hexagonal UTa4C5 [P6_3/mmc] | r²SCAN (remark: the magnetic order is undecided) | magnetic moment per formula unit 0.00 μB
cubic CsRbMnF6 [F-43m] | r²SCAN | net moment per formula unit 3.00 μB
FeAsO4 [Pmn21] | TASK (remark: not the ground state) | magnetic moment 5.00 μB/formula unit
CuF2 [Cmmm] | r²SCAN | net magnetic moment 0.00 μB per formula unit
rhombohedral AgGa4P3Se2 [R-3m] | r2SCAN+rVV10 | total magnetic moment 0.00 μB per formula unit
hexagonal Re6RuC [P-6m2] | r²SCAN | magnetic moment per formula unit 0.00 μB
rhombohedral ScTi2B6 [R-3m] | r²SCAN | total magnetic moment 0.00 μB per formula unit
KPdVO4 [C2/m] | r2SCAN+rVV10 | total magnetic moment 0.00 μB/formula unit
trigonal K3ScPu2O9 [P-3m1] | r²SCAN | total magnetic moment 0.00 μB/formula unit
tetragonal PbY2Th2O6 [I4/mmm] | r²SCAN | total magnetic moment 0.00 μB per formula unit
monoclinic BaBiInWO6 [P2_1/m] | r²SCAN | total magnetic moment per formula unit 0.00 μB
orthorhombic ScAuGa [Pnma] | r²SCAN | total magnetic moment per formula unit 0.00 μB
orthorhombic Cr3Al2B2 [Cmmm] | r²SCAN (remark: not the ground state) | total magnetic moment per formula unit 3.75 μB
Ni4RuPt3 [C2/m] | r²SCAN | magnetic moment per formula unit 6.20 μB
hexagonal Sc5Ge3 [P6_3/mcm] | PBEsol | net magnetic moment 0.00 μB/formula unit
triclinic K8Sr8PbSn7HCl38F [P1] | r2SCAN+rVV10 | total magnetic moment per formula unit 0.00 μB
calcio-olivine (C2S) | r²SCAN | total spin moment 0.00 μB/formula unit
CdMn3O4 [Pm-3m] | r2SCAN+U | total magnetic moment 0.00 μB per formula unit
GdPdBi [F-43m] | HSE06+D3 (remark: in its own antiferromagnetic order) | total spin moment 0.00 μB per formula unit
orthorhombic HfZrCoNi [Amm2] | r²SCAN | magnetic moment per formula unit 0.00 μB
tetragonal Co4AgCu3 [I4/mmm] | PBE (remark: another spin order may be lower) | magnetic moment 7.09 μB per formula unit
BaPrAlTiO6 [P21/m] | r²SCAN (remark: 4f moments left out) | net moment 0.00 μB/formula unit
monoclinic Hf3C2O [C2/m] | r²SCAN | total spin moment per formula unit 0.00 μB
monoclinic Cr5F13 [P2_1/m] | r2SCAN+U | total spin moment 0.00 μB per formula unit